First-principles data

Crystal	Space group	Theory	Result
BaAu2SiSe4	#23	r2SCANh	unit cell volume (16 atoms) 445.4 Å³; volume per atom 27.84 Å³
CsTcO4	#88	GGA-PBE	unit cell volume 547.7 Å³; number of atoms in the cell 24; volume per atom 22.82 Å³
Mn3PtPdNi7	#69	PET-OMat-S (machine-learned potential)	unit cell volume (96 atoms) 1165 Å³
TiMoGe2Si2	#22	GGA-PBE	unit cell volume (Z = 4) 356.3 Å³; volume per atom 14.85 Å³
Sr2Au3Si	#25	PET-MAD-S 1.6 (machine-learned potential)	unit cell volume (6 atoms) 151.0 Å³
HfMo4N4	#87	GGA-PBEsol	unit cell volume 194.4 Å³; number of formula units Z 2
SnGeO4	#65	MACE-MPA-0 (machine-learned potential)	unit cell volume (12 atoms) 133.5 Å³; volume per atom 11.13 Å³
CaAlGaSe4	#82	GGA-PBEsol	unit cell volume (14 atoms) 356.6 Å³
GeHf2C2Sn	#156	GGA-PBE	unit cell volume 113.1 Å³; number of formula units Z 1; volume per atom 18.85 Å³
Sc3In2N5	#160	r²SCAN	unit cell volume (hexagonal axes) 392.1 Å³; number of formula units Z 3
Ta2W2Ge3Si5	Pm	r²SCAN	unit cell volume 174.5 Å³; number of formula units Z 1
In5N2P2As	#160	HSEsol	unit cell volume (hexagonal axes) 636.5 Å³; number of formula units Z 3